DFT results

[r2SCAN+U] Fe2PaVO8 (I-4m2): absolute value of the spin moment μ_S at the Fe site (SOC included) = 3.71 μB
[r2SCAN meta-GGA] PtIn2 in contact with 3C-SiC(100): specific interface energy γ_i = 0.81 J m⁻²
[r2SCAN meta-GGA] LaCo2Al5 (Immm, No. 71): elastic constant C11 = 177 GPa, elastic constant C12 = 70.1 GPa, elastic constant C13 = 43.9 GPa, elastic constant C22 = 199 GPa, elastic constant C23 = 79.2 GPa, elastic constant C33 = 135 GPa
[r2SCAN + spin-orbit coupling] Cd(NH3)2Br2 (C2/m, No. 12): energy separation between the VBM and the split-off band = 0.14 eV, valence-band spin-splitting energy = 0.00 meV, spin-splitting coefficient α_VB = 0.00 eV Å, conduction-band spin splitting = 0.00 meV, spin-splitting strength α in the conduction band = 0.00 eV Å
[r2SCAN+rVV10] C12H10B2N2O2 (P21/c, No. 14): elastic constant C46 = 3.8 GPa
[HSE06 hybrid DFT] Ga6P3AsSb2 (P3m1, No. 156), neutral V_{Ga} center (site 1 of 6), 36-atom simulation cell, with respect to the elemental phases (remark: doubtful: it includes the strain energy of another functional's geometry): formation energy E_f = 2.92 eV
[r2SCAN meta-GGA] MgGeF6 (R-3): electron band mass = 0.66 mₑ
[r2SCAN+U] Cs2TlCoF6 (Immm, No. 71): hole mass parallel to the c-axis = 0.76 mₑ, hole mass along the b-axis = 1.1 mₑ, hole effective mass along [100] = 1.2 mₑ
[mBEEF] KAlS2 (C2, No. 5) (remark: doubtful): harmonic mean of the directional hole effective masses = 2.714 mₑ
[r2SCAN+rVV10] film of cubic Pt(111) on rhombohedral In6WO12(0001): shortest distance across the interface = 2.02 angstrom, interfacial dipole = 0.521 eV
[r2SCAN meta-GGA] AuCu6In (P-6m2, No. 187), neutral V_{Cu} center (site 2 of 2), supercell size: 24 atoms: average DOS within approximately ±0.4 eV of the Fermi level = 0.273 states/eV per atom
[r2SCAN+U] CaCu3Mn3RuO12 (R-3): magnitude of the Cu quadrupole coupling constant = 49.8 MHz, maximum copper nuclear quadrupole resonance (NQR) frequency = 25.0 MHz, EFG V_zz (Mn) = 3.52 ×10²¹ V/m², η_Q(Mn) = 0.34, magnitude of the Mn quadrupole coupling constant = 28.1 MHz, maximum manganese nuclear quadrupole resonance (NQR) frequency = 8.25 MHz
[HSE06 hybrid DFT] ZrTiPd2Sn2 (Pm, No. 6): computed E_g (direct) = 0.69 eV, computed E_g^SOC = 0.66 eV, computed SOC-corrected minimum direct gap = 0.66 eV
[r2SCAN meta-GGA] CaY2SnO6 (R3): electron occupation of the 2p subshell per oxygen atom = 5.1, oxygen 2p band centre (filled states only, valence band top at zero) = -1.33 eV
[r2SCAN shifted to the HSE06 gap] KBiP2S6 (P21, No. 4): energy at which direct absorption first reaches 1 per micrometre = 3.27 eV, computed excess of the optical onset over the energy gap = 0.19 eV, energy at which direct absorption first reaches 10 per micrometre = 3.44 eV, direct absorption coefficient at 589 nm = 0.00 per μm, limiting efficiency of a 0.5-micrometre-thick solar cell based on the direct absorption spectrum = 2.4 %
[PBEsol+DMFT at 600 K, paramagnetic] Hf2VO6 (P42/mnm, No. 136), double counting: following, bands: pbesol, kelvin: 600: paramagnetic bandgap E_g calculated with DMFT = 0.6 eV, maximum single-axis long-lived local moment of the paramagnetic phase from DMFT = 1.00 μB, largest instantaneous local magnetic moment along one axis from DMFT = 1.52 μB
[r2SCAN meta-GGA] Cu6Zn2Ge (P-1, No. 2): DOS at E_F = 0.26 per eV per atom
[HSE06 hybrid DFT] SrHfO3 (strontium hafnate) (Cmcm, No. 63), (001) surface plane, outermost layer O, subsurface Hf2O2, from the bulk band edges: E_vac − E_VBM = 6.55 eV
[r2SCAN meta-GGA] AlSiCN (P3m1, No. 156), -2.4% isotropic strain within the (0001) plane: low-frequency dielectric constant = 9.1
[r2SCAN+D3(BJ)] CuHgSeBr (Pmma, No. 51), Sb_{Hg} center (site 2 of 2), site fraction 1/8: total spin moment per cell = 0.925 μB, maximum local spin moment = 0.178 μB
[r2SCAN meta-GGA] SrCrRuP2 (I-4m2): computed band gap = 0.00 eV
[DFT (PBEsol)] Zr3Ga (Pm-3m, No. 221): ρ = 7.21 g cm⁻³, DOS at the Fermi level = 0.61 per eV per atom
[r2SCAN+rVV10] PrOI (praseodymium oxyiodide) (P4/nmm, No. 129), 300 K: median group velocity v_g of the heat carriers in the most thermally resistive direction = 0.70 km s⁻¹, median τ of heat-carrying phonons along the direction of lowest κ = 22 ps
[r2SCAN meta-GGA] WTe3O12 (P-1, No. 2): electron mass 20° off the [011] direction = 0.61 mₑ, electron mass 13° off the [1−11] direction = 0.79 mₑ, electron mass 21° off the [11−1] direction = 1.1 mₑ
[HSE06 hybrid DFT] CuAlS0.5Se1.5 (I-42d), random alloy: computed E_g^SOC = 2.45 eV, computed E_g bowing factor = 0.24 eV
[HSE06 hybrid DFT] Mn3Fe3Pt2Ni2 (P4mm, No. 99) (remark: doubtful: it relaxed to a cell whose proportions differ from the given one's by over 8%): formation enthalpy = -0.38 eV atom⁻¹
[r2SCAN meta-GGA] CrPd12Sn3 (P4/mmm): Cr 3d partial density of states at the Fermi level per eV per Cr atom = 2.00, Pd 4d partial density of states at the Fermi level per eV per Pd atom = 0.44, Sn 5s partial density of states at the Fermi level per eV per Sn atom = 0.054, Sn 5p partial density of states at the Fermi level per eV per Sn atom = 0.22
[DFT (PBEsol)] TiMoSSe3 (P3m1, No. 156): average DOS within approximately ±0.2 eV of the Fermi level = 0.322 states/eV per atom
[DFT (PBEsol)] TiVNi2Si4 (P4/mmm, No. 123): average DOS within approximately ±0.2 eV of the Fermi level = 0.625 states/eV per atom, spin polarization around the Fermi energy = 21.50 %, maximum local spin moment = 0.590 μB
[r2SCAN meta-GGA] MgNiRh2 (I-4m2): interband part of Im ε(ω) at a photon energy of 0.5 eV = 107, interband part of Im ε(ω) at a photon energy of 0.75 eV = 84, interband part of Im ε(ω) at a photon energy of 1 eV = 59, interband part of Im ε(ω) at a photon energy of 1.25 eV = 49, interband part of Im ε(ω) at a photon energy of 1.5 eV = 41, interband part of Im ε(ω) at a photon energy of 2 eV = 32
[r2SCAN meta-GGA] Hf2SnC (hafnium tin carbide) (R3m, No. 160): optical reflectivity R at 450 nm = 49 %, optical reflectivity R at 550 nm = 44 %, optical reflectivity R at 633 nm = 47 %, optical reflectivity R at 650 nm = 47 %
[HSE06 hybrid DFT] Hf(S1−xOx)2 (x = 0.064) (P-3m1, No. 164), configurationally random alloy: computed band gap = 2.01 eV